DFT results

melt-quenched amorphous Sn-Ga-W-Zn-O (cation ratio Sn:Ga:W:Zn = 67:12:11:10)
functional: r2SCAN with HSE06's shift
remark: a learned potential made the glass
theoretical E_Tauc: 2.822 eV
RI at 633 nm: 2.080

K2BeF4 (Pnma)
functional: r2SCAN+rVV10
formation energy per atom: -3.36 eV/atom

Ti3MoZn2 (Cmmm)
functional: r2SCAN
plasma frequency ωp: 2.55 eV
root-mean-square Fermi velocity: 1.98 ×10⁵ m/s
ρ0λ product: 15.9 ×10⁻¹⁶ Ω m²
ωp,min: 2.18 eV
highest plasma frequency ωp in any direction: 2.80 eV
ρλ product along the best axis: 13.1 ×10⁻¹⁶ Ω m²

LiCa₅V₃O₉ (P1, no. 1)
functional: HSE06
volume: 11.7 Å³ per atom

MnFe8 (I4/mmm)
functional: r2SCAN
number of 3d electrons per manganese atom in filled states: 5.5
EF-referenced center of mass of the occupied Mn 3d partial DOS: -3.81 eV
number of 3d electrons per iron atom in filled states: 6.8
EF-referenced center of mass of the occupied Fe 3d partial DOS: -2.57 eV

Hf2ZrNi (P4/mmm)
functional: r2SCAN
unscreened Drude ħω_p: 4.03 eV
minimum Drude plasma frequency over polarization directions: 3.83 eV
ħω of the lowest plasmon: 9.38 eV
−ε′/ε″ (633 nm): 0.29
solar energy absorption of an opaque layer: 36 %
visible light transmission (VLT) through a 10 nm film: 23 %

RbMgUTe₃ (P2₁/m, no. 11)
functional: r2SCAN+rVV10
electron density-of-states effective mass: 0.45 m0
effective conduction band density of states (300 K): 7.6e+18 cm⁻³
energy separation to the next conduction band of the same spin: 0.35 eV
separation between the spin-up and spin-down conduction band minima: 0.48 eV
hole effective mass mp*: 1.8 m0
valence band DOS mass: 3.3 m0

Ag2NaAsSe4 (I-4), on the lattice of Ag2CuAsSe4
functional: HSE06
theoretical electronic band gap: 1.38 eV